First-principles data

ICl3 (space group P-1)
functional: r2SCAN+D3(BJ)
unit-cell volume: 241.7 Å³
number of formula units Z: 2
volume per atom: 30.21 Å³

rhombohedral Ca2Ni16Ga (space group R3m)
functional: r²SCAN
unit cell volume (hexagonal axes, Z = 3): 710.8 Å³

SrCaIr3O8 (space group R3m)
functional: GGA-PBEsol
unit-cell volume (hexagonal axes): 520.9 Å³
number of formula units Z: 3
volume per atom: 13.36 Å³

orthorhombic CaCoC2 (space group Amm2)
functional: r²SCAN
unit cell volume: 100.5 Å³
number of atoms in the cell: 8

rhombohedral RbBe2NpCl8 (space group R-3)
functional: r2SCAN+rVV10
unit cell volume (hexagonal axes, 36 atoms): 896.8 Å³

hexagonal TmAuO2 (space group P6_3/mmc)
functional: r²SCAN
volume of the unit cell (Z = 2): 125.4 Å³
volume per atom: 15.68 Å³

Ta7Ni (space group I4/mmm)
functional: EAM (force field)
unit cell volume (Z = 2): 274.1 Å³

Zr2CoH5 (space group P4/ncc)
functional: r²SCAN
volume of the conventional unit cell (Z = 4): 268.2 Å³

monoclinic Ag2CdSnSTe3 (space group Cc)
functional: PET-OMAD-S (machine-learned potential)
volume of the unit cell: 970.5 Å³
number of atoms in the cell: 32

Ta2VCu (space group P42/mmc)
functional: GGA-PBEsol
cell volume (8 atoms): 121.7 Å³

rhombohedral thallium bismuth selenide (space group R-3m)
functional: GGA-PBEsol
unit-cell volume (hexagonal axes, Z = 3): 345.4 Å³

hexagonal Lu3ScB8 (space group P6/mmm)
functional: r²SCAN
volume of the conventional unit cell (12 atoms): 130.3 Å³

orthorhombic LiAlSiS4 (space group I222)
functional: r²SCAN
cell volume V (Z = 2): 318.4 Å³
volume per atom: 22.74 Å³

tetragonal InAlMoO6 (space group P4_2nm)
functional: r²SCAN
unit cell volume (18 atoms): 195.3 Å³

triclinic C16H16F3NO4 (space group P-1)
functional: r2SCAN+rVV10
unit cell volume (80 atoms): 706.4 Å³

tetragonal Cd2Zn3Te5 (space group I-4m2)
functional: r²SCAN
cell volume V: 622.5 Å³
number of formula units Z: 2

cubic CoFe (space group Pm-3m)
functional: GGA-PBE
unit-cell volume: 23.27 Å³
number of formula units Z: 1

hessite (silver telluride)
functional: DFT-LDA
unit cell volume: 252.4 Å³
number of atoms in the cell: 12

cubic WCoNi2 (space group F-43m)
functional: EAM (force field)
conventional cell volume (Z = 4): 198.8 Å³

BaSnO2S (space group P4/mmm)
functional: PBE+D3
unit cell volume: 94.29 Å³
number of atoms in the cell: 5

trigonal silicon telluride (space group P-31m)
functional: r2SCAN+rVV10
cell volume V (10 atoms): 283.3 Å³

cubic Sc2Rh6B (space group Fm-3m)
functional: PET-MAD-S 1.6 (machine-learned potential)
unit cell volume: 508.1 Å³
number of atoms in the cell: 36

tetragonal Pt2Cu3Au (space group P4/mmm)
functional: r²SCAN
cell volume (Z = 1): 82.74 Å³

monoclinic Ga2Ge2O7 (space group C2/m)
functional: r²SCAN
unit cell volume: 247.3 Å³
number of formula units Z: 2